Calculated properties

We ran PBE0 on the Zr_Y-V_Y complex in cubic Y2O3 (remark: the host may rearrange around Zr_Y–v_Y(+1)) and found that its binding energy (positive if they attract) (Zr_Y(+1) + v_Y(0) → Zr_Y–v_Y(+1)) is 0.35 eV.
When tetragonal Ca3Mg2Al [P4/mmm] is calculated with r2SCAN meta-GGA, the mean Bader charge (Ca) is 1.23 e, the mean Bader charge (Mg) is -1.00 e and the mean Bader charge (Al) is -1.69 e.
When TaNb3As2P2 [Cm] is calculated with r2SCAN meta-GGA, the shortest distance from Nb to its first shell of neighbours is 2.533 Å and the longest distance from Nb to its first shell of neighbours is 2.633 Å.
We ran r2SCAN meta-GGA on SrNb2O3(PO4)2 [R-3m] and found that its hydrostatic bulk modulus is 88.0 GPa.